| formula | symmetry | system | functional | remark | result |
|---|---|---|---|---|---|
| Al5La4Ba | P4/mmm | - | r2SCAN | - | volume-normalized absorption cross section of a small nanosphere in water (400–700 nm) 15 μm²/μm³; volume-normalized absorption cross section of a small nanosphere in water (700–1350 nm) 3.6 μm²/μm³ |
| I4/mcm SrS2(001) on I-42d CuInSe2(110) | - | - | r2SCAN+rVV10 | - | work of separation per unit area 0.879 J m-2; minimum distance across the interface d_min 2.24 Å |
| Pt3SrP | P4mm | - | r2SCAN | - | maximum ρλ over the transport axes 14.3 ×10⁻¹⁶ Ω m² |
| PtCa6O8 | Fm-3m | temperature: 600 K | r2SCAN | - | lattice thermal conductivity (kL) 5.7 W/(m K); κ_lat without phonon-isotope scattering 5.8 W/(m K); κL at 100 nm grain size 4.0 W/(m K); thermal diffusivity of the lattice 2.1 mm²/s; heat capacity at constant volume (Cv) 2.79 MJ/(m³ K); heat-capacity-weighted relative anharmonic linewidth (% of phonon frequency) 3.2 |
| gallium monoxide | Immm | (001) biaxial strain, ε = +3% | r2SCAN | - | strain energy per atom 19.19 meV/atom; ⟨σ∥⟩ (tension positive) 7.286 GPa |
| Cu3Pd5 | Cmmm | - | r2SCAN | - | elastic stiffness constant C44 68.0 GPa; elastic stiffness constant C55 85.5 GPa; elastic stiffness constant C66 82.0 GPa |
| InAs1−xPx (x = 0.5625)/InxAl1−xP (x = 0.875), pseudomorphic on GaP0.25Sb0.75(001) | - | - | HSE06 + spin-orbit coupling | - | barrier height for electrons going from the first layer to the second layer 0.369 eV; barrier height for holes going from the first layer to the second layer 0.206 eV; calculated energy gap of the first layer 0.886 eV; calculated energy gap of the second layer 1.46 eV |
| rock-salt yttrium monosulfide | - | - | revPBE+D3 | - | heat of formation -2.21 eV/atom |
| GaAg2Sr | P63/mmc | - | r2SCAN | - | unscreened plasma frequency 5.85 eV; square root of the mean-square Fermi velocity 8.41 ×10⁵ m/s; figure of merit ρ0λ 13.0 ×10⁻¹⁶ Ω m²; lowest free-carrier plasma energy 3.05 eV; maximum plasma frequency 6.84 eV; resistivity–mean free path product along the best axis 9.99 ×10⁻¹⁶ Ω m² |
| VTlK2Se4 | I-42m | - | r2SCAN+rVV10 | - | occupied V 3d band centre relative to the VBM -1.75 eV; occupation n_4p per Se atom 4.7; occupied Se 4p band centre relative to the VBM -1.54 eV |
| AuAgLaSr | Amm2 | - | r2SCAN | - | unscreened Drude ħω_p 3.73 eV; smallest eigenvalue of the unscreened plasma frequency tensor 2.85 eV; lowest plasmon energy ħω_pl 10.74 eV; localised surface plasmon Q factor (−ε1/ε2) for 633 nm light 0.73; fraction of incident sunlight absorbed by an opaque specimen 37 %; visible light transmittance of a 10 nm film 46 % |
| Be2OsNi2Tm | Cmmm | - | LDA | - | crystallographic density Dx 11.35 g/cm³; energy relative to competing phases 50 meV/atom; density of states at the Fermi energy 0.66 per eV per atom |
| TlH2I | Pmmn | - | r2SCAN+rVV10 | - | calculated minimum direct band gap 3.27 eV; bandgap calculated with spin–orbit coupling (SOC) 2.73 eV |
| Ti4Zr3 | P63/m | - | r2SCAN | - | mean atoms-in-molecules (AIM) charge on Zr -0.30 e |
| VCoP | Pnma | - | r2SCAN | - | largest sphere-integrated spin magnetic moment 1.23 Bohr magnetons; energy of the lowest competing magnetic order relative to the lowest altermagnetic order -23 meV per magnetic atom |
| Sn4In5Sr2 | C2/m | - | r2SCAN | - | shortest In–Sn bond length 2.95 Å; shortest Sr–Sn bond length 3.36 Å |
| Gd4Zr3O12 | P-1 | at 600 K | r2SCAN | - | κph ∥ a 1.9 W/(m K); κL along b 1.9 W/(m K); κ_lat (c axis) 1.6 W/(m K) |
| SnHgAg2Te3S | Cm | - | HSE06 + spin-orbit coupling | - | intrinsic electrical conductivity divided by the relaxation time at 300 K 0.00017 ×10¹⁸ per Ω m s; intrinsic electrical conductivity divided by the relaxation time at 600 K 0.035 ×10¹⁸ per Ω m s; intrinsic electrical conductivity divided by the relaxation time at 900 K 0.29 ×10¹⁸ per Ω m s |
| CuAl(11-2) (C2/m) on top of TiO2(110) (P42/mnm) | - | - | r2SCAN+rVV10 | this method failed a lab check: work of separation | work of separation per unit area 1.26 J m-2 |
| LaLiCsCl5 | C2/c | - | r2SCAN+rVV10 | - | c-axis electron effective mass 28 m₀ |
| IrCo3Sc2 | R-3m | - | r2SCAN + spin-orbit coupling | - | mL(Co) with spins along the c direction 0.098 Bohr magnetons; orbital moment per Co atom (M ∥ a) 0.086 Bohr magnetons |
| Ga2PtCa | Cmcm | - | r2SCAN | - | optical dielectric constant (real part, 633 nm) -2.0; ε2 at 633 nm 15 |
| Rh6WNb | P-6m2 | - | r2SCAN | - | unscreened plasma frequency 4.85 eV; square root of the mean-square Fermi velocity 4.49 ×10⁵ m/s; figure of merit ρ0λ 10.3 ×10⁻¹⁶ Ω m²; lowest free-carrier plasma energy 4.73 eV; maximum plasma frequency 5.08 eV; resistivity–mean free path product along the best axis 8.69 ×10⁻¹⁶ Ω m² |
| InCoF6 | P-1 | - | r2SCAN+U | - | d ln M/d ln V -0.02; B 24.9 GPa |